Computed values

Within r2SCAN, Au3Zn (Immm) is found to have an E_f of -0.1 eV per atom.

Within r2SCAN, the (101) facet of L10 CoPt (P4/mmm) is found to have a WF of 5.1 eV.

Within r2SCAN+rVV10 with HSE06 band edges, half-Heusler TmNiSb(110) on top of cubic La2Hf2O7(110) (remark: 4f levels left out) is found to have a valence band step from La2Hf2O7 to TmNiSb of 4.36 eV and a conduction band step from La2Hf2O7 to TmNiSb of -1.16 eV.

Within strained cells' levels (r2SCAN, without spin-orbit coupling), GaGe2SbTe6 (R3) (temperature: 600, bands: hse06, carriers: holes, doping: 19) is found to have a hole deformation potential of 2.2 eV.

Ag2Ni3Zn (P4/mmm) was studied in PBEsol, where its C33 equals 175.8 GPa, its C44 equals 99.84 GPa, its isotropic Poisson ratio (VRH) equals 0.364, its longitudinal sound velocity v_l (polycrystalline) equals 4.830 km s⁻¹, its transverse sound velocity v_t of the polycrystalline aggregate equals 2.235 km s⁻¹ and its θ_D^el equals 320.6 K.

YCo2RuC (P4/mmm) was studied in r2SCAN, where its interband contribution to ε_2 at 3 eV equals 15 and its interband contribution to ε_2 at 5 eV equals 10.

tetragonal ZrAl3(101) deposited on orthorhombic Zn2SnO4(010) [spinel (110)] was studied in r2SCAN+rVV10, where its d_min (film–substrate) equals 1.79 Å and its potential step due to the interface dipole equals 0.564 eV.

Within r2SCAN+rVV10, cubic CdTe(110) deposited on tetragonal Sr2ZnN2(001) is found to have a work of separation of 0.49 J/m^2, a d_min (film–substrate) of 2.16 Å and a potential step due to the interface dipole of 1.95 eV.

The (11-2) surface of V2O5 (P21/c) was studied in r2SCAN, where its valence band maximum below the vacuum level equals 8.7 eV.

Ti6ZnSn (Pm-3) was studied in r2SCAN, where its shear modulus equals 61.7 GPa, its E-modulus equals 157 GPa, its Poisson's coefficient ν equals 0.27, its theoretical density equals 5.73 g/cm3, its bulk modulus (K) equals 112 GPa and its universal anisotropic index equals 0.03.

Within r2SCAN, La2(SeO4)3 (lanthanum(III) selenate) (C2/c) is found to have a zz component of the La electric-field-gradient tensor in its principal axis system of -5.69 ×10²¹ V/m², an electric field gradient asymmetry η at the lanthanum nucleus of 0.22, an unsigned quadrupole coupling constant (QCC) of La of 28.3 MHz and a position of the highest-frequency peak in the lanthanum NQR spectrum of 6.04 MHz.

Within r2SCAN+rVV10 with HSE06 band edges, interstitial Sn in Sn2TeSe6 (C2/m) (in the growth that favours it most) is found to have a formation energy (E_F = E_g/2) of 0.88 eV.

Within HSE06, Al5PAs2Sb2 (Imm2) is found to have a min. optical phonon freq. at Γ (imag. as negative) of 59.84 cm^-1.

HfSi6 (Immm) was studied in r2SCAN, where its theoretical density equals 5.08 g/cm3, its energy above the convex hull of competing phases equals 321 meV/atom, its energy of cohesion equals 4.83 eV per atom and its DOS at the Fermi level equals 0.47 per eV per atom.

Within PBEsol+DMFT at 600 K with a fixed double counting, Mn5Ga3Ge2 (Cmcm) is found to have a magnetic-ion share of the DMFT DOS at the gap edge where that share is smaller (0 if gapless or if a wide band sets the gap) of 0.00 % and a mean persistent Mn moment (DMFT) of 2.66 μ_B.

YCu2Sb2O4Se2 (I4/mmm) was studied in r2SCAN+rVV10, where its zz component of the Sb electric-field-gradient tensor in its principal axis system equals -18.0 ×10²¹ V/m², its electric field gradient asymmetry η at the antimony nucleus equals 0.00, its unsigned quadrupole coupling constant (QCC) of Sb equals 236 MHz, its position of the highest-frequency peak in the antimony NQR spectrum equals 70.8 MHz, its zz component of the O electric-field-gradient tensor in its principal axis system equals 7.73 ×10²¹ V/m² and its electric field gradient asymmetry η at the oxygen nucleus equals 0.90.